crystal	space group	system	method	remark	result
calcium nickel oxide Ca6Ni5O15	P2_1, No. 4	600 K	r²SCAN+U	-	50% thermal conductivity accumulation frequency 60 cm⁻¹; 90% thermal conductivity accumulation frequency 166 cm⁻¹
In2TiO5 (indium titanate)	Pnma, No. 62	In-on-Ti antisite defect	r²SCAN with HSE06 band edges	-	E(0/-1) - E_VBM 1.06 eV; E_CBM - E(0/-1) 2.63 eV
Pd0.254Ag0.746	Fm-3m	random alloy	r²SCAN	-	cell volume per atom 17 Å³ per atom
Ca3SnSe4	P4/mmm	-1.6% biaxial strain in the (001) plane	r²SCAN	-	ΔE vs. the undeformed cell 6.042 meV per atom; average of the two in-plane principal stresses (tension taken as positive) -2.376 GPa
Ba2GaAl	R3m	-	rVV10	-	a 4.496 Å; c-axis lattice parameter 27.09 Å; mass density 3.902 g cm⁻³; average distance from each atom to its closest neighbor 3.082 Å
beryllium mercury zinc selenide BeHgZn2Se4	R3m, No. 160	+3% uniaxial deformation along [0001], cell otherwise fixed	HSE06	-	theoretical band gap Eg 1.1 eV
La-Pd-Cu compound La2Pd2Cu	Immm, No. 71	-	r²SCAN	-	modulus of rigidity 18.0 GPa; Young modulus 50.3 GPa; Poisson's ratio σ 0.40; mass density 8.26 g cm⁻³; bulk modulus 82.0 GPa; universal elastic anisotropy index 1.9
SrAg2TeSe	P3m1, No. 156	-	r²SCAN+rVV10	-	minimum Ag–Se interatomic distance 2.74 Å; minimum Ag–Te interatomic distance 2.83 Å; minimum Sr–Se interatomic distance 3.09 Å
potassium cadmium aluminum sulfide KCd2AlS4	I-42m, No. 121	-	HSE06	-	E_f -1.0 eV atom⁻¹
scandium aluminum telluride Sc6AlTe2	P-62m, No. 189	-	r²SCAN	-	R at λ = 450 nm 39 %; R at λ = 550 nm 46 %; R at λ = 633 nm 53 %; R at λ = 650 nm 53 %
strontium mercury oxide SrHgO2	R-3m, No. 166	-	r²SCAN	-	vibrational Helmholtz free energy at 50 K 45 meV per atom; vibrational Helmholtz free energy at 100 K 41 meV per atom; vibrational Helmholtz free energy at 200 K 22 meV per atom; vibrational Helmholtz free energy at 298 K -6 meV per atom; vibrational Helmholtz free energy at 600 K -130 meV per atom; vibrational Helmholtz free energy at 1000 K -353 meV per atom
calcium nickel gallium carbide Ca2Ni2GaC	Immm, No. 71	-	r²SCAN	-	CIE L* 74; CIELAB a* (+ red, − green) -1; CIELAB yellow-blue coordinate b* 5; chroma (C*ab) 5
Hf-Cr-Ga compound HfCrGa5	P4/mmm, No. 123	-	r²SCAN	-	N(EF) with SOC 0.31 per eV per atom
Ni-Al compound Ni2Al	C2/m, No. 12	-	r²SCAN	-	small-sphere absorption in water over the 400–700 nm range 22 μm²/μm³; small-sphere absorption in water over the 700–1350 nm range 4.4 μm²/μm³
wurtzite-stannite CZGeS	Pmn2_1, No. 31	conduction electrons	r²SCAN with spin–orbit coupling	The undoped crystal's own electrons and holes change the coefficient by 10 μV/K or more up to 10¹⁸ per cm³ at 900 K, and the second set's often at heavier doping and lower temperature too. Those values hang on the gap, and on giving electrons and holes the same relaxation time. r2SCAN usually makes a gap too narrow. HSE06 gives these bands a gap of 1.77 eV	Seebeck coefficient (1e+18 cm⁻³ doping, 300 K) -290 μV K⁻¹; Seebeck coefficient (1e+19 cm⁻³ doping, 300 K) -120 μV K⁻¹; Seebeck coefficient (1e+20 cm⁻³ doping, 300 K) -59 μV K⁻¹; Seebeck coefficient (1e+21 cm⁻³ doping, 300 K) -46 μV K⁻¹
Ba2FeScO5	Cmc21	-	r²SCAN+U	-	5p-projected electron count per Ba site in the occupied bands 5.9; centre of gravity of the occupied Ba 5p states with respect to the top of the valence band -10.47 eV; 3d-projected electron count per Fe site in the occupied bands 5.8; centre of gravity of the occupied Fe 3d states with respect to the top of the valence band -4.82 eV; 3d-projected electron count per Sc site in the occupied bands 1.3; centre of gravity of the occupied Sc 3d states with respect to the top of the valence band -1.80 eV